Calculated properties

crystal  space group  case  theory  remark  result  measured
Ga4Sb3As  P3m1  -  r2SCAN  -  density ρ 5.465 g/cm³; mean nearest-neighbour (NN) spacing 2.578 angstrom; a 4.245 angstrom; lattice parameter c 14.00 angstrom; average Sb-site bond length (4 nearest neighbors) 2.632 angstrom  -
Hg2SnGeAs4  I-4  -  r2SCAN+rVV10  -  mean atomic volume 26.5 Å^3/atom  -
Ti2VSiP5  Pnma  -  r2SCAN+rVV10  -  cohesive energy (E_coh) 4.96 eV/atom; electronic DOS g(EF) 0.172 per eV per atom  -
Ag4AsSe3  Cc  -  r2SCAN  -  per-atom electron population of the occupied Se(4p) states 4.6; occupied Se 4p band centre relative to EF -3.48 eV  -
MgS  P42/mnm  at 6 GPa  HSE06+BSE  -  n at 589 nm including e–h interaction 2.541  MgS (Fm-3m) at ambient pressure: refractive index = 2.271 (at 589 nm, 298 K)
Mn2C  Pnnm  -  r2SCAN  -  σ_abs/V for a small spherical nanoparticle in water at λ = 400–700 nm 14 μm²/μm³; σ_abs/V for a small spherical nanoparticle in water at λ = 700–1350 nm 5.7 μm²/μm³  -
CsCuCdS2  Cmme  -  r2SCAN+rVV10  -  hole effective mass along a 1.5 mₑ; hole effective mass along [010] 1.6 mₑ; c-axis hole mass mh,c 2.7 mₑ  -
NaSO2  P2/c  -  r2SCAN  elastically unstable  elastic stiffness C44 1.2 GPa; elastic stiffness C55 26.6 GPa; elastic stiffness C66 -8.7 GPa; elastic stiffness C15 -8.1 GPa; elastic stiffness C25 -3.9 GPa; elastic stiffness C35 -17.1 GPa  -
AgCuSn2S4  Fmm2  -  r2SCAN  -  Vzz(Ag) -5.67 ×10²¹ V/m²; EFG asymmetry parameter η at the Ag site 0.30; Vzz(Cu) 2.07 ×10²¹ V/m²; EFG asymmetry parameter η at the Cu site 0.76; size of the Cu NMR quadrupolar coupling CQ 11.0 MHz; frequency of the uppermost Cu NQR line 6.01 MHz  -
Ti3Re2Ge3  P6_3/mcm  -  PBEsol  -  formation enthalpy -0.40 eV/atom  -
LuMnBO5  P2_1/c  -  r2SCAN+U  -  maximum magnetic moment on an individual atom 2.55 Bohr magnetons; Js 0.00 T; magnetic energy difference ΔE = E_other − EFM (lowest-energy other order) -5.2 meV per magnetic atom  -
TiSe3  P21/m  -  r2SCAN+SOC  The undoped crystal's own electrons and holes change the coefficient by 10 μV/K or more up to 10¹⁹ per cm³ at 300 K, up to 10²⁰ at 600 K and up to 10²⁰ at 900 K, and the second set's often at heavier doping and lower temperature too. Those values, of which some even have their sign reversed, hang on the gap, and on giving electrons and holes the same relaxation time. r2SCAN usually makes a gap too narrow. HSE06 gives these bands a gap of 0.46 eV  undoped Seebeck coefficient along the third-best conducting direction at room temperature -296 μV/K; undoped Seebeck coefficient along the third-best conducting direction at 600 K -194 μV/K; undoped Seebeck coefficient along the third-best conducting direction at 900 K -145 μV/K  -
YBi2O4Cl  P4/mmm  at 600 K  r2SCAN  -  median vg of heat-carrying phonons along the κ_max direction 2.1 km/s; median lifetime of heat-carrying phonons along the direction of highest thermal conductivity 5.1 ps  -
NaSr3NbO6  R-3c  at 600 K  r2SCAN  -  lattice thermal conductivity κL in the a direction 2.1 W m-1 K-1; κL,b 2.1 W m-1 K-1; c-axis phonon thermal conductivity kph 2.3 W m-1 K-1  -
Mg3CoRh2Sn3  P-62m  -  r2SCAN  -  unscreened free-carrier plasma energy ħω_p 3.96 eV; lowest bare plasma energy over all polarisations 3.90 eV; lowest bulk plasmon energy 15.79 eV; plasmonic figure of merit −ε′/ε″ at 633 nm 0.36; solar absorptivity of the opaque material 41 %; luminous transmittance of a 10 nm thick film 34 %  -
Mo8P5  Pm  (100) slab, outermost layer a half layer of P, subsurface P and Mo  r2SCAN  -  WF 4.67 eV  -
Yb3Ag2HgGe3  Amm2  -  SevenNet-l3i5 (machine-learned potential)  -  mean atomic volume 22.0 Å^3/atom  -
As2Se2S  R-3m  -  r2SCAN and r2SCAN+rVV10  -  ion-clamped dielectric constant 24.2; lattice contribution to the static dielectric constant 321; index of refraction 4.91; Δn 1.862; below-bandgap Fresnel reflectance 0.438; electronic polarizability volume 23.4 Å³ per formula unit  As2Se2S (amorphous): refractive index = 2.7 (at 1550 nm)
CaLaAgSn  F-43m  -  r2SCAN  -  formation enthalpy -0.63 eV/atom  -
Ni2Zn3Si  Fd-3m  -  r2SCAN  -  ZPE-induced relative change in equilibrium volume 0.60 % of volume; mean atomic volume Vat (T = 300 K) 12.56 Å^3/atom; theoretical density at a temperature of 300 K 7.53 g/cm³; static bulk modulus B0 152 GPa; bulk modulus (0 K) 148 GPa; bulk modulus (300 K) 143 GPa  -
Y2GaSi2  Immm  -  r2SCAN  -  per-atom electron population of the occupied Si(3p) states 2.9; occupied Si 3p band centre relative to EF -2.85 eV  -
Nb3V2Ru  Cmmm  -  r2SCAN  -  per-atom electron population of the occupied Nb(4d) states 4.3; occupied Nb 4d band centre relative to EF -2.17 eV; per-atom electron population of the occupied V(3d) states 3.9; occupied V 3d band centre relative to EF -1.31 eV; per-atom electron population of the occupied Ru(4d) states 7.2; occupied Ru 4d band centre relative to EF -3.08 eV  -
Gd2Pd2Pb  P4/mbm  -  r2SCAN  -  per-atom electron population of the occupied Pb(6s) states 1.5; occupied Pb 6s band centre relative to EF -8.90 eV; per-atom electron population of the occupied Pb(6p) states 2.8; occupied Pb 6p band centre relative to EF -2.43 eV  -
Li3Mg2F7  Cmc2_1  -  r2SCAN  -  hole effective mass along a 13 mₑ; hole effective mass along [010] 14 mₑ; c-axis hole mass mh,c 24 mₑ  -